formula, space group, method, Cp at 300 K (PBEsol) [J/(mol K)], experiment
MoAl5, P6322, "PBEsol, quasi-harmonic to first order, at constant pressure, with the electrons' part, if any", 134.4, -
ErTl3, Pm-3m, "PBEsol, quasi-harmonic to first order, at constant pressure, with the electrons' part, if any", 104.4, -
Ti5ZnBi3, P6_3/mcm, "PBEsol, quasi-harmonic to first order, at constant pressure, with the electrons' part, if any", 219.6, -
vanadium diphosphide (VP2), C2/m, "PBEsol, quasi-harmonic to first order, at constant pressure, with the electrons' part, if any", 63.0, -
KAu2Si2, I4/mmm, "PBEsol, quasi-harmonic to first order, at constant pressure, with the electrons' part, if any", 123.5, -
HoAg2Al, Fm-3m, "PBEsol, quasi-harmonic to first order, at constant pressure, with the electrons' part, if any", 101.2, -
zinc-blende gallium arsenide (GaAs), F-43m, "PBEsol, quasi-harmonic to first order, at constant pressure, with the electrons' part, if any", 46.8, "heat capacity 50.6 J/(mol K) (zincblende, 300 K)"
MoAsP, Cmc2_1, "PBEsol, quasi-harmonic to first order, at constant pressure", 66.6, -
skutterudite LaRu4Sb12, -, "PBEsol, quasi-harmonic to first order, at constant pressure, with the electrons' part, if any", 415, -
LiAgTe, P4/nmm, "PBEsol, quasi-harmonic to first order, at constant pressure, with the electrons' part, if any", 76.2, -
KSm2Hg2Tl, P4/mmm, "PBEsol, quasi-harmonic to first order, at constant pressure, with the electrons' part, if any", 154.8, -
CuZn3, Cmcm, "PBEsol, quasi-harmonic to first order, at constant pressure", 100.8, -
YbPdAl, Pnma, "PBEsol, quasi-harmonic to first order, at constant pressure, with the electrons' part, if any", 75.0, -
Hf6Ti7B16, Imm2, "PBEsol, quasi-harmonic to first order, at constant pressure", 536, -
Ni3Pb2S2, R-3m, "PBEsol, quasi-harmonic to first order, at constant pressure, with the electrons' part, if any", 169.4, -
RbNa2HoBr6, C2, "PBEsol, quasi-harmonic to first order, at constant pressure, with the electrons' part, if any", 252, -
Zr5Sn3Si, P6_3/mcm, "PBEsol, quasi-harmonic to first order, at constant pressure, with the electrons' part, if any", 216.9, -
M-type lutetium tantalate (LuTaO4), C2/c, "PBEsol, quasi-harmonic to first order, at constant pressure, with the electrons' part, if any", 115.8, -
HoCuAgIn, P4/nmm, "PBEsol, quasi-harmonic to first order, at constant pressure, with the electrons' part, if any", 101.6, -
Er2AlSi2, Immm, "PBEsol, quasi-harmonic to first order, at constant pressure", 117.0, -
InGe3Si6, I-4m2, "PBEsol, quasi-harmonic to first order, at constant pressure", 216, -
NdGaSb2, I-42d, "PBEsol, quasi-harmonic to first order, at constant pressure, with the electrons' part, if any", 99.2, -
LaPdSb, P6_3mc, "PBEsol, quasi-harmonic to first order, at constant pressure, with the electrons' part, if any", 74.1, -
cubic perovskite potassium magnesium fluoride (KMgF3), -, "PBEsol, quasi-harmonic to first order, at constant pressure", 111.5, -
L12 hafnium trialuminide (HfAl3), -, "PBEsol, quasi-harmonic to first order, at constant pressure", 92.8, -
ordered Sr0.75Ca0.25Tl3, Im-3m, "PBEsol, quasi-harmonic to first order, at constant pressure, with the electrons' part, if any", 106.4, -
LiGeBO4, I-4, "PBEsol, quasi-harmonic to first order, at constant pressure", 109.9, -
SmPaN2, R-3m, "PBEsol, quasi-harmonic to first order, at constant pressure, with the electrons' part, if any", 88.4, -
Zr7Sn, P-6m2, "PBEsol, quasi-harmonic to first order, at constant pressure, with the electrons' part, if any", 200.0, -
PrPd2Hg4Tl3, I-4m2, "PBEsol, quasi-harmonic to first order, at constant pressure, with the electrons' part, if any", 258, -
ordered Zr0.5Ti0.5N, R-3m, "PBEsol, quasi-harmonic to first order, at constant pressure, with the electrons' part, if any", 39.4, -
ScNi4H4, I4/m, "PBEsol, quasi-harmonic to first order, at constant pressure", 154.8, -